Computed values

1. Ag$_2$HfSiO$_5$ (I4/mmm): DFT-r2SCAN unit cell volume 467.3 Å³, number of atoms in the cell 36
2. Sc$_4$Ni$_2$C$_5$ (Pmm2): DFT-r2SCAN unit cell volume (11 atoms) 129.8 Å³
3. Mg4La4BiP3O2 (Amm2): optPBE-vdW cell volume V 586.4 Å³, number of atoms in the cell 28
4. Al$_2$B$_4$N$_5$Sb (P3m1): PBE+D3(BJ) unit cell volume 135.7 Å³, number of formula units Z 1
5. MoNb$_5$N$_6$ (P$\bar{6}$2m): r²SCAN+D3(BJ) unit cell volume 125.2 Å³, number of formula units Z 1
6. Al$_2$ZnSnO$_6$ (P$\bar{6}$m2): rigid-ion Morse (force field) volume of the conventional unit cell (10 atoms) 107.1 Å³
7. MgHgS2 (P3m1): PET-OMAD-S (machine-learned potential) cell volume V 191.2 Å³, number of formula units Z 2
8. CaAgPb$_2$ (P4/nmm): DFT-PBEsol unit cell volume 205.3 Å³, number of atoms in the cell 8
9. CaPdPb (P$\bar{6}$2m): DFT-r2SCAN volume of the conventional unit cell (Z = 3) 209.9 Å³, volume per atom 23.32 Å³
10. PdCuGa$_2$ (Fm$\bar{3}$m): GAM unit cell volume 233.4 Å³, number of formula units Z 4
11. Ca$_5$Ni$_2$As (I4/mcm): DFT-r2SCAN unit cell volume (32 atoms) 805.4 Å³
12. HfZr2TaSe8 (P2/m): PBE+D3(BJ) unit cell volume 279.3 Å³, number of atoms in the cell 12